Simulation summary

Task: estimate the DFT-PBEsol result for AuAgLa$_{3}$ (space group Cmcm).
Answer: longitudinal speed of sound in a polycrystal 2.891 km/s, transverse speed of sound in a polycrystal 1.512 km/s and elastic Debye temperature 167.6 K

Q: What does r2SCAN+rVV10 give for amorphous Ge$_{15}$As$_{18}$Se$_{67}$ (at.%) (remark: a learned potential made the glass)?
A: The density is 4.29 g/cm³.

Q: What does DFT-HSE06 give for an arsenic substitutional on selenium in wurtzite MgSe (space group P6$_{3}$mc) (remark: further charges may be stable)?
A: The transition level above valence band (+3/+1) is 0.51 eV, the transition level below conduction band (+3/+1) is 3.18 eV, the transition level above valence band (+1/0) is 0.94 eV, the transition level below conduction band (+1/0) is 2.75 eV, the transition level above valence band (0/-1) is 1.56 eV and the transition level below conduction band (0/-1) is 2.13 eV.

Task: estimate the r2SCAN+rVV10 result for RhCuRb$_{2}$Br$_{6}$ (space group P$\bar{3}$m1).
Answer: energy above hull 19 meV/atom, cohesive energy 3.15 eV/atom and density 4.82 g/cm³

Task: estimate the DFT-PBEsol result for Zn$_{4}$Pd$_{5}$Ta (space group P4/mmm).
Answer: energy of formation -0.53 eV per atom

Task: estimate the r2SCAN+rVV10 result for HfScTe$_{4}$ (space group P2/m).
Answer: states at the Fermi level per eV per atom of its element (Sc 3d) 0.15, states at the Fermi level per eV per atom of its element (Hf 5d) 0.17, states at the Fermi level per eV per atom of its element (Te 5s) 0.006 and states at the Fermi level per eV per atom of its element (Te 5p) 0.42

Q: What does DFT-r2SCAN give for cubic diamond (C)?
A: The vibrational free energy (50 K) is 183 meV/atom, the vibrational free energy (100 K) is 183 meV/atom, the vibrational free energy (200 K) is 183 meV/atom, the vibrational free energy (298 K) is 182 meV/atom, the vibrational free energy (600 K) is 163 meV/atom and the vibrational free energy (1000 K) is 101 meV/atom.

Q: What does r2SCAN+rVV10 give for YLaCl$_{6}$ (space group R$\bar{3}$)?
A: The energy above hull is 85 meV/atom, the cohesive energy is 4.76 eV/atom and the density is 3.12 g/cm³.